DFT results

KMnRhCl6 [P312] by r²SCAN+U+rVV10 -> magnetization 0.25 T
Rb2PuAs2O6 [C2/m] by r2SCAN -> cell volume per atom 20.7 Å³ per atom
La3Sc5O12 [Ia-3d] by r2SCAN -> oxygen 2p occupation number per atom 4.9, occupied O 2p band center relative to the valence band maximum -1.39 eV
KSbSe2 [P-1], geometry: r2SCAN-rVV10 by G₀W₀@PBE -> calculated lowest direct bandgap 2.33 eV
SrPdAgZn [R3m] by r2SCAN -> magnitude of e²qQ/h at the Pd site 105 MHz, highest Pd NQR frequency 31.4 MHz, electric field gradient (EFG) V_zz at silver nuclei 10.4 ×10²¹ V/m², electric field gradient asymmetry η at the silver nucleus 0.00, electric field gradient (EFG) V_zz at zinc nuclei 7.03 ×10²¹ V/m², electric field gradient asymmetry η at the zinc nucleus 0.00
S2Br2 [Aea2] by r²SCAN+rVV10 -> electron effective mass m_n* (density of states) 5.0 m0, effective conduction band density of states (300 K) 2.8e+20 cm^-3, ΔE to next CB 0.00 eV, effective mass of holes 1.4 m0, hole density-of-states effective mass 6.5 m0, VB effective density of states at room temperature 4.2e+20 cm^-3
MgGa6Al5 [C2/m] by r2SCAN -> 4s-projected local density of states at the Fermi level per eV per gallium atom 0.11, 4p-projected local density of states at the Fermi level per eV per gallium atom 0.24, 3p-projected local density of states at the Fermi level per eV per aluminum atom 0.23
hexagonal LaCu2(10-10)/orthorhombic Zn2SnO4(010) [spinel (110)] by r²SCAN+rVV10 (remark: this method failed a lab check: work of separation) -> work of separation W_sep 3.58 J m⁻²
Mg4HgAl2Te8 [I-4m2] by HSE06 -> calculated energy gap 1.77 eV
Mg2TiSnO6 [R3] by r2SCAN -> Mg-projected ⟨ω_ph⟩ 330 1/cm, Ti-projected ⟨ω_ph⟩ 320 1/cm, Sn-projected ⟨ω_ph⟩ 210 1/cm, O-projected ⟨ω_ph⟩ 452 1/cm
GaAl3O6 [P-1], Ga vacancy defect by r²SCAN with HSE06 band edges (remark: further charges may be stable) -> E(+3/+2) - E_VBM 0.21 eV, E_CBM - E(+3/+2) 5.55 eV, E(+2/+1) - E_VBM 1.02 eV, E_CBM - E(+2/+1) 4.74 eV, E(+1/0) - E_VBM 1.08 eV, donor ionization energy (+1/0) 4.68 eV
Ca3Rh4P4 [I-43m] by r2SCAN -> rhodium 4d occupation number per atom 8.4, occupied Rh 4d band center relative to the Fermi level -3.48 eV, phosphorus 3p occupation number per atom 3.9, occupied P 3p band center relative to the Fermi level -4.58 eV
Al6GaP3As4 [R3m] by GAM -> cell volume per atom 22.4 Å³ per atom
LaY3Se4 [Pm-3m] by r²SCAN+rVV10 -> elastic stiffness constant C11 208 GPa, elastic stiffness constant C12 21.3 GPa, elastic stiffness constant C44 15.7 GPa
SmCdGa [P-62m], electrons in the conduction band by r²SCAN+SOC (remark: The undoped crystal's own electrons and holes change the coefficient by 10 μV/K or more up to 10²¹ per cm³ at 300 K, up to 10²¹ at 600 K and up to 10²¹ at 900 K, and the second set's often at heavier doping and lower temperature too. Those values hang on the overlap, and on giving electrons and holes the same relaxation time. r2SCAN can close a real gap. In the DFT code and without spin-orbit coupling, HSE06 gives these bands no gap) -> S (900 K, doping 1e+18 cm⁻³) -23 μV K⁻¹, S (900 K, doping 1e+19 cm⁻³) -24 μV K⁻¹, S (900 K, doping 1e+20 cm⁻³) -28 μV K⁻¹, S (900 K, doping 1e+21 cm⁻³) -46 μV K⁻¹
Ti3Ga2Al3 [Pmmm] by r2SCAN -> worst-axis resistivity scaling figure of merit ρ_0 × λ 17.6 ×10⁻¹⁶ Ω m²